First-principles data

## 2H-tin disulfide [P-3m1], +3.6% [1-100]/[11-20] shear strain
LDA results
hole effective mass (harmonic mean over directions): 1.111 m_e

## Cd5SSe4 [I-4]
PBEsol results
hole effective mass (harmonic mean over directions): 0.159 m_e
isotropic shear modulus μ (Hill approximation): 15.85 GPa
E_VRH: 43.31 GPa
elastic tensor component C11: 70.92 GPa
elastic tensor component C12: 42.71 GPa

## rhombohedral RbBiCl6 [R-3m]
r²SCAN results
remark: doubtful
hole effective mass (harmonic mean over directions): 1.795 m_e

## rhombohedral AgBC4PN3 [R3m], -1.2% axial strain in the [11-20] direction
r²SCAN results
remark: doubtful
hole effective mass (harmonic mean over directions): 2.166 m_e

## orthorhombic NaSr3Sb2H [Immm]
BEEF-vdW results
hole effective mass (harmonic mean over directions): 0.291 m_e

## triclinic C11H17NO3 [P1]
r2SCAN+D3(BJ) results
remark: doubtful
hole effective mass (harmonic mean over directions): 4.505 m_e

## molybdenum trioxide-II [P2_1/m], +1.5% [100]/[010] shear strain
rev-vdW-DF2 results
remark: doubtful
hole effective mass (harmonic mean over directions): 1.742 m_e

## In3GaSe3S [Pm], sheet, 1 layer
LDA results
hole effective mass (harmonic mean over directions): 3.600 m_e

## monoclinic LiH2N [C2/c], 2D sheet, 3-layer
r2SCAN+D3(BJ) results
hole effective mass (harmonic mean over directions): 0.986 m_e

## half-Heusler TiPtGe
LDA results
hole effective mass (harmonic mean over directions): 0.659 m_e

## trigonal PbCdSSe [P3m1]
r²SCAN results
hole effective mass (harmonic mean over directions): 0.809 m_e

## orthorhombic Cu2CdHfSe2Te2 [Fmm2], constrained to the Cu2CdTiSe2Te2 lattice
PBEsol results
remark: doubtful
hole effective mass (harmonic mean over directions): 0.481 m_e

## monoclinic Mg2HfO4 [C2/m]
PBEsol results
hole effective mass (harmonic mean over directions): 0.861 m_e
median photon energy of the optical transitions: 9.089 eV

## tetragonal Al2S2Te [I4_1md]
r²SCAN results
hole effective mass (harmonic mean over directions): 1.764 m_e
highest Γ-point phonon frequency of the simulation cell: 478.7 cm-1

## orthorhombic SbInO3 [Pnma]
HSE06 results
hole effective mass (harmonic mean over directions): 2.230 m_e

## trigonal MgHgCdSe3 [P3m1]
GLLB-SC results
hole effective mass (harmonic mean over directions): 0.268 m_e

## KMgAgTe2 [I-4m2]
r²SCAN results
hole effective mass (harmonic mean over directions): 0.760 m_e

## triclinic C2H6N10O2 [P-1]
r2SCAN+D3(BJ) results
remark: doubtful
hole effective mass (harmonic mean over directions): 4.894 m_e

## Mg3Pb2HgS6 [P3m1]
vdW-DF results
hole effective mass (harmonic mean over directions): 1.028 m_e

## orthorhombic ZrSnGe2O8 [Cmmm], (1+1) SL
PBEsol results
hole effective mass (harmonic mean over directions): 1.548 m_e

## trigonal Ga2B6N5P3 [P3m1]
HLE17 results
hole effective mass (harmonic mean over directions): 0.427 m_e

## monoclinic Ba2ZrPbO6 [C2/m]
r²SCAN results
remark: doubtful
hole effective mass (harmonic mean over directions): 1.938 m_e

## tetragonal gadolinium niobate
r²SCAN results
hole effective mass (harmonic mean over directions): 1.974 m_e
highest spin magnetic moment among all atomic sites: 6.750 μ_B

## ScCr2AlO6 [R3]
PBEsol+U results
remark: doubtful
hole effective mass (harmonic mean over directions): 3.096 m_e